Simulation summary

Q: What does GFN1-xTB (tight binding) give for epsilon-titanium(II) oxide?
A: The volume of the conventional unit cell (6 atoms) is 60.54 Å³ and the volume per atom is 10.09 Å³.

Q: What does r2SCAN+U give for CuTaO3F (P-1, No. 2)?
A: The cell volume V (Z = 2) is 138.4 Å³.

Q: What does WC give for BaCaMgMoO6 (F-43m, No. 216)?
A: The cell volume V (Z = 4) is 497.5 Å³.

Q: What does PW91 give for δ-AuSn (P63/mmc)?
A: The unit cell volume (Z = 2) is 95.74 Å³ and the volume per atom is 23.93 Å³.

Task: estimate the r2SCAN meta-GGA result for strontium palladium phosphide (Sr2Pd3P3) (Immm, No. 71).
Answer: unit cell volume (32 atoms) 612.2 Å³

Task: estimate the r2SCAN+rVV10 result for Rb3Ce2PaS6 (C2/m).
Answer: cell volume V 696.2 Å³, number of atoms in the cell 24 and volume per atom 29.01 Å³

Task: estimate the PET-OMat-S+D3(BJ) (machine-learned potential) result for Sn3S4Se2 (Cm, No. 8).
Answer: unit cell volume 428.7 Å³, number of atoms in the cell 18 and volume per atom 23.82 Å³

Q: What does r2SCAN+rVV10 give for TlHCl2 (P21/m, No. 11) (remark: doubtful: it relaxed to a cell whose proportions differ from the given one's by over 8%)?
A: The cell volume (Z = 2) is 195.7 Å³.

Q: What does r2SCAN meta-GGA give for ZnRhF7 (Imma)?
A: The unit-cell volume (Z = 4) is 523.4 Å³.

Q: What does r2SCAN meta-GGA give for BaSn2AsN (P3m1)?
A: The unit cell volume (5 atoms) is 142.4 Å³.

Q: What does r2SCAN meta-GGA give for zirconium titanium niobium nitride (ZrTi3NbN5) (I4mm, No. 107)?
A: The cell volume is 206.5 Å³ and the number of formula units Z is 2.

Task: estimate the DFT (PBEsol) result for cobalt monoaluminide (P-6m2, No. 187).
Answer: unit cell volume 23.72 Å³, number of formula units Z 1 and volume per atom 11.86 Å³

Task: estimate the DFT (PBEsol) result for ordered Ba0.5Sr0.5ZrO3 (Pmm2, No. 25).
Answer: unit cell volume 144.0 Å³, number of atoms in the cell 10 and volume per atom 14.40 Å³

Task: estimate the revM06 result for indium gallium aluminum arsenide (InGa2AlAs4) (I-42m, No. 121).
Answer: unit cell volume 381.2 Å³ and number of formula units Z 2

Q: What does TM give for SnB2TiS6 (R-3, No. 148)?
A: The unit cell volume (hexagonal axes) is 591.9 Å³ and the number of formula units Z is 3.

Q: What does r2SCAN meta-GGA give for Mn3Si (Fm-3m)?
A: The unit-cell volume is 173.0 Å³ and the number of formula units Z is 4.

Q: What does r2SCAN+D3(BJ) give for the Sc-Pd-Ga-Sn compound Sc6Pd2Ga3Sn (I4mm, No. 107)?
A: The unit-cell volume (Z = 2) is 450.8 Å³.

Task: estimate the r2SCAN+U result for W18O49 (P2/m).
Answer: unit cell volume (67 atoms) 887.8 Å³

Task: estimate the GFN1-xTB (tight binding) result for aluminum gallium phosphide (Al3GaP4) (Amm2, No. 38).
Answer: cell volume 363.6 Å³, number of formula units Z 2 and volume per atom 22.73 Å³

Q: What does vdW-DF-C09 give for barium zirconium lead oxide (Ba2ZrPbO6) (P4/mmm, No. 123)?
A: The volume of the conventional unit cell is 153.8 Å³ and the number of formula units Z is 1.

Task: estimate the MACE-MPA-0 (machine-learned potential) result for scandium indium aluminum oxide (ScInAl2O6) (P-3m1, No. 164).
Answer: cell volume 109.4 Å³ and number of formula units Z 1

Q: What does vdW-DF3-opt1 give for magnesium cadmium oxide (Mg3CdO4) (P-43m, No. 215)?
A: The unit cell volume is 103.3 Å³, the number of formula units Z is 1 and the volume per atom is 12.91 Å³.

Task: estimate the PBE+U result for strontium manganese chromium oxide (SrMnCr4O8) (Imm2, No. 44).
Answer: volume of the conventional unit cell 375.5 Å³ and number of formula units Z 2

Task: estimate the r2SCAN meta-GGA result for yttrium scandium indium oxide (Y2ScInO) (P4/mmm, No. 123).
Answer: conventional cell volume 102.0 Å³ and number of formula units Z 1